Simulation summary

| compound | space group | case | functional | remark | result |
|---|---|---|---|---|---|
| Fe-Co-Zn compound Fe$_2$Co$_3$Zn | Cmmm | - | r²SCAN | - | reflectivity for light of wavelength 450 nm 54 %; reflectivity for light of wavelength 550 nm 55 %; reflectivity for light of wavelength 633 nm 60 %; reflectivity for light of wavelength 650 nm 61 % |
| Y$_8$MnFe$_4$Sc$_2$GaO$_{24}$ | I4$_1$ | - | r²SCAN | not an altermagnet | maximum spin polarization of the current over all directions 0.00 %; largest altermagnetic band splitting 0.00 eV; mean altermagnetic band splitting 0.000 eV |
| lanthanum tin telluride (La$_3$SnTe$_2$) | C2/c | - | r2SCAN+rVV10 | - | mean net atomic charge of La from Bader analysis 1.53 e; mean net atomic charge of Sn from Bader analysis -1.80 e; mean net atomic charge of Te from Bader analysis -1.39 e |
| Sc6MgNi5 | Cmmm | - | r²SCAN | - | worst-axis ρ$_{0λ}$ 12.0 ×10⁻¹⁶ Ω m² |
| potassium lanthanum yttrium telluride (K$_2$LaYTe$_4$) | P2/m | - | r2SCAN+rVV10 | - | mean K Bader volume 22.4 Å^3; mean La Bader volume 23.5 Å^3; mean Y Bader volume 16.9 Å^3; mean Te Bader volume 52.1 Å^3 |
| crystalline Nb$_3$Ru gate electrode on HfO$_2$, with 4.5 O/nm² at the interface | - | - | r2SCAN with HSE06 band edges | a learned potential made the glass; doubtful | p-type Schottky barrier 3.776 eV |
| cerium actinium copper nitride (Ce$_2$AcCuN$_4$) | Cmcm | - | r²SCAN | - | n(Ce 5d) per atom summed over filled states 1.8; occupied Ce 5d band center relative to the valence band maximum -2.31 eV; n(Ce 4f) per atom summed over filled states 1.0; occupied Ce 4f band center relative to the valence band maximum -0.91 eV; n(Cu 3d) per atom summed over filled states 9.5; occupied Cu 3d band center relative to the valence band maximum -2.17 eV |
| MgScHf2N4 | Imma | - | r²SCAN | - | mean Mg Bader volume 4.8 Å^3; mean Sc Bader volume 8.8 Å^3; mean Hf Bader volume 10.5 Å^3; mean N Bader volume 13.9 Å^3 |
| lanthanum aluminum sulfide (La$_3$AlS$_6$) | Cmc2$_1$ | - | r2SCAN+rVV10 | - | C44 22.6 GPa; C55 19.4 GPa; C66 21.8 GPa |
| La$_2$AsSe(110) | P4/mmm | 9.1-Å-thick slab | HISS | - | calculated electronic band gap 0.00 eV |
| Mg-Au-Zn compound Mg$_3$AuZn$_2$ | P4/mmm | - | r²SCAN | - | d$_{NN}$(Mg–Au) 2.81 Å; d$_{NN}$(Mg–Zn) 2.83 Å |
| ZnMnSi$_2$O$_6$(010) | C2/c | Zn (out of ZnO$_2$) termination above 2 O (out of ZnO$_2$) and Mn | r2SCAN+U | - | outward relaxation of surface Zn atoms relative to the slab center -0.41 Å |